Task: estimate the r²SCAN+rVV10 result for Ge–As–S glass (28 at.% Ge, 36 at.% As and 36 at.% S) (remark: a learned potential made the glass; this method failed its lab check; its conductivities tend to be low).
Answer: Allen-Feldman thermal conductivity at 300 K 0.202 W/(m K) and thermal diffusivity at 300 K 0.134 mm²/s

Task: estimate the r²SCAN+rVV10 result for Ge–Se–S glass (26 at.% Ge, 61 at.% Se and 13 at.% S) (remark: a learned potential made the glass; this method failed its lab check; its conductivities tend to be low).
Answer: Allen-Feldman thermal conductivity at 300 K 0.134 W/(m K) and thermal diffusivity at 300 K 0.106 mm²/s

Task: estimate the r²SCAN+rVV10 result for Ag–Ge–Sb–Te glass (25 at.% Ag, 9 at.% Ge, 14 at.% Sb and 52 at.% Te) (remark: a learned potential made the glass; this method failed its lab check; its conductivities tend to be low).
Answer: Allen-Feldman thermal conductivity at 300 K 0.172 W/(m K) and thermal diffusivity at 300 K 0.126 mm²/s

Task: estimate the r²SCAN+rVV10 result for Pb0.45Nb0.27Hf0.2Bi0.08Ox glass (remark: a learned potential made the glass; this method failed its lab check; its conductivities tend to be low).
Answer: Allen-Feldman thermal conductivity at 300 K 0.514 W/(m K) and thermal diffusivity at 300 K 0.247 mm²/s

Q: What does r²SCAN+rVV10 give for SiH glass (2.073 g/cc) (remark: a learned potential made the glass; this method failed its lab check; its conductivities tend to be low)?
A: The Allen-Feldman thermal conductivity at 300 K is 0.586 W/(m K) and the thermal diffusivity at 300 K is 0.295 mm²/s.

Task: estimate the r²SCAN+rVV10 result for Si0.61Sr0.2Al0.19Ox glass (remark: a learned potential made the glass; this method failed its lab check; its conductivities tend to be low).
Answer: Allen-Feldman thermal conductivity at 300 K 0.767 W/(m K) and thermal diffusivity at 300 K 0.421 mm²/s

Task: estimate the r²SCAN+rVV10 result for Al0.46La0.36Hf0.18Ox glass (remark: a learned potential made the glass; this method failed its lab check; its conductivities tend to be low).
Answer: Allen-Feldman thermal conductivity at 300 K 0.777 W/(m K) and thermal diffusivity at 300 K 0.347 mm²/s

Task: estimate the r²SCAN+rVV10 result for Si-Zr-Al-O-N glass (cation ratio Si:Zr:Al = 56:24:20, N/(N+O) = 0.5) (remark: a learned potential made the glass; this method failed its lab check; its conductivities tend to be low).
Answer: Allen-Feldman thermal conductivity at 300 K 1.01 W/(m K) and thermal diffusivity at 300 K 0.465 mm²/s

Q: What does r²SCAN+rVV10 give for Hf-La-Zr-Al-O-N glass (cation ratio Hf:La:Zr:Al = 49:21:17:13, N/(N+O) = 0.06) (remark: a learned potential made the glass; this method failed its lab check; its conductivities tend to be low)?
A: The Allen-Feldman thermal conductivity at 300 K is 0.770 W/(m K) and the thermal diffusivity at 300 K is 0.327 mm²/s.

Task: estimate the r²SCAN+rVV10 result for amorphous C89Si11 at 3.020 g/cm³ (remark: a learned potential made the glass; this method failed its lab check; its conductivities tend to be low).
Answer: Allen-Feldman thermal conductivity at 300 K 1.66 W/(m K) and thermal diffusivity at 300 K 0.791 mm²/s

Task: estimate the r²SCAN+rVV10 result for Si0.47Y0.31Al0.22Ox glass (remark: a learned potential made the glass; this method failed its lab check; its conductivities tend to be low).
Answer: Allen-Feldman thermal conductivity at 300 K 0.820 W/(m K) and thermal diffusivity at 300 K 0.386 mm²/s